DFT results

## orthorhombic GaTa2F11 (Ibam)
r²SCAN results
energy above hull: 58 meV/atom
cohesive energy: 5.22 eV/atom
density: 4.50 g/cm³
formation energy with spin-orbit coupling: -3.189 eV/atom

## beta-TeO2 (Pbca)
r²SCAN+rVV10 results
energy above hull: 7 meV/atom
cohesive energy: 3.85 eV/atom
density: 5.80 g/cm³
formation energy with spin-orbit coupling: -1.095 eV/atom
measured: density 5.9 g/cm³ (tellurite, specific gravity of mineral), formation enthalpy -77.1 kcal/mol (tellurite); TeO2 (P41212): cohesive energy 3.57 eV per atom (heats of formation)

## trigonal MgRu2O6 (P-31m)
r²SCAN results
energy above hull: 50 meV/atom
cohesive energy: 4.96 eV/atom
density: 5.44 g/cm³

## Tl5S2Br (I4/mcm)
r²SCAN+rVV10 results
energy above hull: 13 meV/atom
cohesive energy: 2.97 eV/atom
density: 8.45 g/cm³
formation energy with spin-orbit coupling: -0.465 eV/atom

## orthorhombic Rb2NaAgSe2 (Ibam)
r²SCAN+rVV10 results
energy above hull: 13 meV/atom
cohesive energy: 2.94 eV/atom
density: 4.43 g/cm³

## K2SiO2(OH)2·5H2O (P21)
r²SCAN+rVV10 results
energy above hull: 0.0 meV/atom
cohesive energy: 3.98 eV/atom
density: 1.92 g/cm³

## monoclinic CaMoN3 (C2/m)
r²SCAN results
energy above hull: 115 meV/atom
cohesive energy: 5.17 eV/atom
density: 4.23 g/cm³

## tetragonal Rb3NiO2 (P41212)
r²SCAN results
energy above hull: 0.0 meV/atom
cohesive energy: 3.21 eV/atom
density: 4.02 g/cm³

## tetragonal Ta9O21(PO4) (I-4)
r²SCAN results
energy above hull: 0.0 meV/atom
cohesive energy: 7.22 eV/atom
density: 7.32 g/cm³
formation energy with spin-orbit coupling: -3.040 eV/atom

## Sr2CuO2Cl (R-3m)
r²SCAN results
energy above hull: 0.0 meV/atom
cohesive energy: 4.80 eV/atom
density: 3.99 g/cm³

## rhombohedral MgCrF6 (R-3)
r²SCAN+U results
energy above hull: 0.0 meV/atom
density: 3.29 g/cm³

## Tl2TeF (C2/m)
r²SCAN+rVV10 results
energy above hull: 59 meV/atom
cohesive energy: 3.05 eV/atom
density: 7.98 g/cm³
formation energy with spin-orbit coupling: -0.951 eV/atom

## orthorhombic Na2MnTe2 (Ibam)
r²SCAN+rVV10 results
energy above hull: 0.0 meV/atom
cohesive energy: 3.08 eV/atom
density: 4.12 g/cm³
formation energy with spin-orbit coupling: -0.923 eV/atom

## BiCu3O2(SeO3)2Cl (Pmmn)
r²SCAN+rVV10 results
energy above hull: 0.0 meV/atom
cohesive energy: 3.94 eV/atom
density: 5.50 g/cm³
formation energy with spin-orbit coupling: -0.941 eV/atom
measured: density 5.42 g/cm³ (francisite, calculated from X-ray cell)

## Na3ScF6 (P21/c)
r²SCAN results
energy above hull: 0.0 meV/atom
cohesive energy: 4.77 eV/atom
density: 2.94 g/cm³
measured: density 2.87 g/cm³ (β, X-ray density, X-ray diffraction)

## CdPdTeO6 (P-31c)
r²SCAN results
energy above hull: 0.0 meV/atom
cohesive energy: 3.72 eV/atom
density: 6.58 g/cm³
formation energy with spin-orbit coupling: -0.991 eV/atom